Calculated properties

## γ-lithium metaborate
WC results
unit-cell volume: 116.2 Å³
number of formula units Z: 4
volume per atom: 7.263 Å³

## Li2TlMnBr6 (lithium thallium manganese bromide) in P-1, no. 2
r2SCAN results
unit-cell volume (Z = 1): 299.5 Å³

## Cu3NiTe3Se in R3m
MACE-MPA-0 (machine-learned potential) results
unit-cell volume (hexagonal axes): 586.5 Å³
number of atoms in the cell: 24

## CsSn2F5 (cesium tin fluoride) in Fmm2, no. 42
r²SCAN+rVV10 results
unit-cell volume: 623.0 Å³
number of formula units Z: 4